| compound | space group | method | remark | net magnetic moment [μB per formula unit] |
|---|---|---|---|---|
| RbFeTi₃O₈ | Cm, no. 8 | r2SCAN+U | - | 0.00 |
| SrSbBr₂F₅ | P1̄, no. 2 | r2SCAN+rVV10 | - | 0.00 |
| Cu5CrF8 | R-3m | DFT (r2SCAN) | another spin order may be lower | 3.00 |
| Ba3Cr2O8 | R-3m | r2SCAN+SOC | other calculations of this phase find no net moment | 2.00 |